| compound | symmetry | case | theory | frequency of the lowest Γ-point optical mode (negative values denote imaginary frequencies) [cm⁻¹] |
|---|---|---|---|---|
| MgTi5 | P-6m2 | - | HSE06 | 55.66 |
| Mn2OSe | P3m1 | at 1 GPa | N12 | 149.5 |
| orthorhombic Zn3MgNa2K2P4 | Fmm2 | - | r2SCAN | 95.13 |
| hexagonal ZnScMg | P-62m | - | PET-OMat-S (machine-learned potential) | 108.2 |